First-principles data

At the GGA-PBEsol level, Zr2Co2Ni [Immm, #71] shows a unit cell volume of 145.9 Å³, a number of atoms in the cell of 10 and a volume per atom of 14.59 Å³. According to r²SCAN, CoPtNi2 [F222] has a unit cell volume of 191.4 Å³ and a number of atoms in the cell of 16. According to rMS-RPBEl, CdRhNiIn [F-43m, #216] has a unit cell volume of 253.1 Å³ and a number of atoms in the cell of 16. At the GGA-PBEsol level, Ni4Sn3Sb [Cm] shows a unit cell volume of 267.6 Å³ and a number of formula units Z of 2. At the r²SCAN level, Mo4Co3Ir [Pmm2] shows a unit cell volume (Z = 1) of 106.3 Å³. According to rSCAN, LaScOs [P4/nmm, #129] has a unit cell volume (Z = 2) of 140.3 Å³. According to GGA-PBE, MnPBr [Pca21, #29] (remark: not the ground state) has a unit cell volume (Z = 4) of 204.7 Å³. According to r²SCAN+U, hexagonal perovskite barium nickelate has a unit cell volume of 132.1 Å³ and a number of atoms in the cell of 10. At the r²SCAN+SOC level, Pt5ZnSi [P4/mmm, #123] shows a unit cell volume of 105.8 Å³ and a number of atoms in the cell of 7. At the r²SCAN+rVV10 level, Ag3PTe4 [Pmn21, #31] shows a unit cell volume of 475.2 Å³, a number of formula units Z of 2 and a volume per atom of 29.70 Å³. According to r²SCAN, Ruddlesden-Popper Sr2SnO4 [I4/mmm] has a unit cell volume of 207.8 Å³ and a number of atoms in the cell of 14. At the GGA-PBEsol level, TlVMoO6 [P-1, #2] shows a unit cell volume (18 atoms) of 271.3 Å³. According to HSE, KAg2SbS4 [I-42m, #121] has a unit cell volume of 418.7 Å³, a number of atoms in the cell of 16 and a volume per atom of 26.17 Å³. According to MACE-MPA-0 (machine-learned potential), PbGe2Se3 [Immm, #71] has a unit cell volume (Z = 2) of 302.3 Å³ and a volume per atom of 25.20 Å³. According to CHGNet 0.3.0 (machine-learned potential), SnWO5 [Pmn21] has a unit cell volume of 204.3 Å³, a number of atoms in the cell of 14 and a volume per atom of 14.59 Å³. At the GGA-PBEsol level, Al5InAs4Sb2 [C222] shows a unit cell volume of 618.7 Å³ and a number of formula units Z of 2. At the r²SCAN level, Sc4Sb2TeSe [P2/m, #10] shows a unit cell volume of 193.8 Å³ and a number of formula units Z of 1. According to MACE-MPA-0 (machine-learned potential), MnAu8Cu2 [C2/m, #12] has a unit cell volume (22 atoms) of 370.9 Å³. At the vdW-DF3-opt2 level, Nowotny–Juza LiCdP shows a unit cell volume (Z = 4) of 224.4 Å³ and a volume per atom of 18.70 Å³. At the GGA-PBEsol level, Cd2SSe [R-3m, #166] shows a unit cell volume (hexagonal axes) of 251.4 Å³ and a number of atoms in the cell of 12. At the r²SCAN+U level, Rb2Cu2NiF6 [C2/m] shows a unit cell volume (Z = 2) of 344.1 Å³. According to HSE, Rb2LiRhF6 [Fm-3m, #225] has a unit cell volume (Z = 4) of 568.6 Å³. According to r²SCAN, Mg4RhAu2Ag [R-3m, #166] has a unit cell volume (hexagonal axes) of 402.0 Å³ and a number of formula units Z of 3. At the PET-OMAD-S (machine-learned potential) level, Ga2Al2N3Sb [C2, #5] shows a unit cell volume of 228.1 Å³, a number of atoms in the cell of 16 and a volume per atom of 14.26 Å³. At the r²SCAN level, PtSbTe [P213] shows a unit cell volume of 287.9 Å³ and a number of atoms in the cell of 12. At the r²SCAN-L level, CdInAsS [R3m, #160] shows a unit cell volume (hexagonal axes) of 328.1 Å³ and a number of formula units Z of 3. At the HSE level, KLiMg2H6 [P312, #149] shows a unit cell volume of 146.3 Å³ and a number of atoms in the cell of 10. At the PET-OMAD-S (machine-learned potential) level, CuTaS3 [Amm2, #38] shows a unit cell volume (10 atoms) of 170.4 Å³ and a volume per atom of 17.04 Å³. At the HSE level, NaLiSn2Cl6 [R3, #146] shows a unit cell volume (hexagonal axes) of 874.5 Å³ and a number of formula units Z of 3. According to PET-MAD-S 1.6 (machine-learned potential), Ge5Si3 [P3m1] has a unit cell volume of 173.9 Å³, a number of formula units Z of 1 and a volume per atom of 21.74 Å³. At the GGA-PBEsol level, L21 TiCu2Al shows a unit cell volume of 211.4 Å³ and a number of atoms in the cell of 16. According to rev-vdW-DF2, LiPd2 [R-3m, #166] has a unit cell volume (hexagonal axes, 9 atoms) of 127.7 Å³.